Task: estimate the PBEsol+DMFT result for CaNiSb2 (space group P4/nmm).
Answer: largest long-lived d-shell local moment in the paramagnetic state 0.069 μ_B, largest equal-time local magnetic moment of any d shell 0.950 μ_B and quasiparticle mass enhancement 1.200

Task: estimate the PBEsol+DMFT result for a (001)-oriented CrPd4 surface (space group I4/m) (d_slab = 5.8 Å) (remark: not the ground state).
Answer: largest long-lived d-shell local moment in the paramagnetic state 4.524 μ_B and largest equal-time local magnetic moment of any d shell 4.585 μ_B

Q: What does PBEsol+DMFT give for niobium disilicide (space group Cmcm)?
A: The largest long-lived d-shell local moment in the paramagnetic state is 0.075 μ_B, the largest equal-time local magnetic moment of any d shell is 1.705 μ_B and the quasiparticle mass enhancement is 1.060.

Q: What does PBEsol+DMFT give for Fe2Pd7 (space group P-62m)?
A: The largest long-lived d-shell local moment in the paramagnetic state is 2.967 μ_B and the largest equal-time local magnetic moment of any d shell is 3.070 μ_B.

Task: estimate the PBEsol+DMFT result for Al-site Zn (next to 7 Al, 6 Fe and 1 La) in LaFe5Al7 (space group C2) (1 of 14 replaced).
Answer: largest long-lived d-shell local moment in the paramagnetic state 1.634 μ_B and largest equal-time local magnetic moment of any d shell 2.240 μ_B

Task: estimate the PBEsol+DMFT result for K2CuTlF6 (space group Fm-3m).
Answer: largest long-lived d-shell local moment in the paramagnetic state 0.785 μ_B and largest equal-time local magnetic moment of any d shell 0.989 μ_B

Q: What does PBEsol+DMFT give for Cr3Au7 (space group C2/m) (remark: not the ground state)?
A: The largest long-lived d-shell local moment in the paramagnetic state is 4.507 μ_B and the largest equal-time local magnetic moment of any d shell is 4.566 μ_B.

Task: estimate the PBEsol+DMFT result for Hf2Ir2CoNiAl2 (space group P-4m2) (-1% uniaxial strain parallel to [100]).
Answer: largest long-lived d-shell local moment in the paramagnetic state 0.720 μ_B, largest equal-time local magnetic moment of any d shell 1.520 μ_B and quasiparticle mass enhancement 1.807

Task: estimate the PBEsol+DMFT result for BaCoO2 (space group Cmme).
Answer: largest long-lived d-shell local moment in the paramagnetic state 2.862 μ_B and largest equal-time local magnetic moment of any d shell 2.891 μ_B

Q: What does PBEsol+DMFT give for MoRu4Co3 (space group Cmm2) (external pressure of 1.5 GPa)?
A: The largest long-lived d-shell local moment in the paramagnetic state is 0.342 μ_B, the largest equal-time local magnetic moment of any d shell is 1.770 μ_B and the quasiparticle mass enhancement is 1.422.

Task: estimate the PBEsol+DMFT result for a neutral vacancy on the Au sublattice in MnAuZn2 (space group I-4m2) (supercell of 32 atoms).
Answer: largest long-lived d-shell local moment in the paramagnetic state 3.349 μ_B and largest equal-time local magnetic moment of any d shell 3.488 μ_B

Q: What does PBEsol+DMFT give for TiPtTe4 (space group P2/m)?
A: The largest long-lived d-shell local moment in the paramagnetic state is 0.287 μ_B, the largest equal-time local magnetic moment of any d shell is 1.550 μ_B and the quasiparticle mass enhancement is 1.213.

Task: estimate the PBEsol+DMFT result for hcp Pd (space group P63/mmc).
Answer: largest long-lived d-shell local moment in the paramagnetic state 0.141 μ_B, largest equal-time local magnetic moment of any d shell 0.735 μ_B and quasiparticle mass enhancement 1.315

Q: What does PBEsol+DMFT give for BaNiBr6 (space group R-3m)?
A: The largest long-lived d-shell local moment in the paramagnetic state is 0.071 μ_B and the largest equal-time local magnetic moment of any d shell is 1.064 μ_B.

Task: estimate the PBEsol+DMFT result for Mn4GaGe3 (space group R3).
Answer: largest long-lived d-shell local moment in the paramagnetic state 2.062 μ_B and largest equal-time local magnetic moment of any d shell 2.722 μ_B

Task: estimate the PBEsol+DMFT result for Nb3Al2C (space group P4132).
Answer: largest long-lived d-shell local moment in the paramagnetic state 0.038 μ_B and largest equal-time local magnetic moment of any d shell 1.695 μ_B

Q: What does PBEsol+DMFT give for CoNi4 (space group Immm) (keeping the RuNi4 lattice)?
A: The largest long-lived d-shell local moment in the paramagnetic state is 1.409 μ_B, the largest equal-time local magnetic moment of any d shell is 1.812 μ_B and the quasiparticle mass enhancement is 2.927.

Task: estimate the PBEsol+DMFT result for Mn3VSe8 (space group P-3m1).
Answer: largest long-lived d-shell local moment in the paramagnetic state 3.116 μ_B and largest equal-time local magnetic moment of any d shell 3.360 μ_B

Q: What does PBEsol+DMFT give for a neutral vacancy on the Si sublattice in Tl2MnSiSe4 (space group I-42m) (supercell of 32 atoms) (remark: not the ground state)?
A: The largest long-lived d-shell local moment in the paramagnetic state is 4.734 μ_B and the largest equal-time local magnetic moment of any d shell is 4.764 μ_B.

Task: estimate the PBEsol+DMFT result for La3Fe2O3P2 (space group I4/mmm) (under +4.5% shear between [100] and [001]).
Answer: largest long-lived d-shell local moment in the paramagnetic state 0.242 μ_B, largest equal-time local magnetic moment of any d shell 1.570 μ_B and quasiparticle mass enhancement 1.261

Q: What does PBEsol+DMFT give for a neutral vacancy on the Al sublattice (next to 8 Cu and 4 Mn) in MnCu4ZnAl2 (space group P4/mmm) (supercell of 32 atoms)?
A: The largest long-lived d-shell local moment in the paramagnetic state is 3.242 μ_B and the largest equal-time local magnetic moment of any d shell is 3.431 μ_B.

Task: estimate the PBEsol+DMFT result for SnCu3O4 (space group Pc).
Answer: largest long-lived d-shell local moment in the paramagnetic state 0.011 μ_B, largest equal-time local magnetic moment of any d shell 0.266 μ_B and quasiparticle mass enhancement 1.000

Q: What does PBEsol+DMFT give for Li2BaMnV2O8 (space group P-3)?
A: The largest long-lived d-shell local moment in the paramagnetic state is 4.760 μ_B and the largest equal-time local magnetic moment of any d shell is 4.786 μ_B.

Q: What does PBEsol+DMFT give for chromium titanium aluminium carbide (space group P6_3/mmc) (external pressure of 20 GPa)?
A: The largest long-lived d-shell local moment in the paramagnetic state is 0.367 μ_B, the largest equal-time local magnetic moment of any d shell is 1.902 μ_B and the quasiparticle mass enhancement is 1.353.

Task: estimate the PBEsol+DMFT result for 1T-PdSe2 (space group P-3m1).
Answer: largest long-lived d-shell local moment in the paramagnetic state 0.025 μ_B, largest equal-time local magnetic moment of any d shell 0.960 μ_B and quasiparticle mass enhancement 1.034

Task: estimate the PBEsol+DMFT result for Fe3Ni (space group P2/m) (-1% uniaxial strain parallel to [100]).
Answer: largest long-lived d-shell local moment in the paramagnetic state 1.867 μ_B and largest equal-time local magnetic moment of any d shell 2.388 μ_B

Q: What does PBEsol+DMFT give for TaNbVWTe8 (space group Cm)?
A: The largest long-lived d-shell local moment in the paramagnetic state is 1.060 μ_B, the largest equal-time local magnetic moment of any d shell is 2.121 μ_B and the quasiparticle mass enhancement is 1.518.

Q: What does PBEsol+DMFT give for WVS4 (space group Cmm2)?
A: The largest long-lived d-shell local moment in the paramagnetic state is 0.281 μ_B, the largest equal-time local magnetic moment of any d shell is 1.798 μ_B and the quasiparticle mass enhancement is 1.207.

Task: estimate the PBEsol+DMFT result for CrCdAlF6 (space group P312) (keeping the CrCdInF6 lattice).
Answer: largest long-lived d-shell local moment in the paramagnetic state 2.933 μ_B and largest equal-time local magnetic moment of any d shell 3.015 μ_B

Task: estimate the PBEsol+DMFT result for Ni7Au (space group Fm-3m).
Answer: largest long-lived d-shell local moment in the paramagnetic state 0.410 μ_B, largest equal-time local magnetic moment of any d shell 1.043 μ_B and quasiparticle mass enhancement 2.550

Task: estimate the PBEsol+DMFT result for CaRu2S5O (space group Cm) (+1% uniaxial strain parallel to [100]).
Answer: largest long-lived d-shell local moment in the paramagnetic state 0.199 μ_B, largest equal-time local magnetic moment of any d shell 1.443 μ_B and quasiparticle mass enhancement 1.254

Q: What does PBEsol+DMFT give for LaRuGe (space group P4/nmm)?
A: The largest long-lived d-shell local moment in the paramagnetic state is 0.074 μ_B, the largest equal-time local magnetic moment of any d shell is 1.483 μ_B and the quasiparticle mass enhancement is 1.056.